We ran r2SCAN on In$_2$BSb$_2$As in #44 and found that its unit cell volume (12 atoms) is 319.8 Å³.
When rock-salt LuSe in Fm-3m is calculated with PET-OMAD-S (machine-learned potential), the conventional cell volume is 176.2 Å³, the number of atoms in the cell is 8 and the volume per atom is 22.03 Å³.
We ran PET-OMat-S (machine-learned potential) on Pd2Ag in I4/mmm and found that its unit cell volume (6 atoms) is 96.36 Å³ and its volume per atom is 16.06 Å³.
We ran PBE on B1 BiY and found that its unit cell volume (Z = 4) is 253.2 Å³.
When Ge5C3 in P-4m2 is calculated with PBEsol, the unit-cell volume (8 atoms) is 118.2 Å³.
When NbV2SiC4 in P3m1 is calculated with r2SCAN, the unit-cell volume is 94.12 Å³, the number of atoms in the cell is 8 and the volume per atom is 11.77 Å³.
When PdHf$_4$ in #139 is calculated with PBEsol, the volume of the unit cell (Z = 2) is 199.5 Å³ and the volume per atom is 19.95 Å³.
When rock-salt SnSe is calculated with SevenNet-l3i5 (machine-learned potential), the volume of the conventional unit cell (Z = 4) is 222.7 Å³.
When Fr4Na4Te3Se in I4mm is calculated with r2SCAN, the volume of the unit cell (24 atoms) is 964.8 Å³.
We ran HSE06 on VIr2Rh in P4/mmm and found that its unit cell volume (Z = 1) is 53.87 Å³.
We ran r2SCAN on Nb$_2$CN in #166 and found that its unit cell volume (hexagonal axes) is 132.9 Å³, its number of formula units Z is 3 and its volume per atom is 11.07 Å³.
When H$_4$NI phase III is calculated with SevenNet-l3i5+D3(BJ) (machine-learned potential), the unit cell volume (Z = 2) is 155.2 Å³ and the volume per atom is 12.93 Å³.
When LuCuNI in P3m1 is calculated with PET-OMat-S+D3(BJ) (machine-learned potential), the volume of the conventional unit cell (4 atoms) is 77.53 Å³.
When SnHfO$_4$ in #65 is calculated with PBE, the conventional cell volume is 152.0 Å³, the number of formula units Z is 2 and the volume per atom is 12.67 Å³.
When Ag$_2$LaSrSi$_2$ in #164 is calculated with SevenNet-l3i5 (machine-learned potential), the conventional cell volume (Z = 1) is 147.1 Å³.
When PuFeK$_2$O$_6$ in #225 is calculated with r2SCAN+U, the unit cell volume is 524.4 Å³ and the number of atoms in the cell is 40.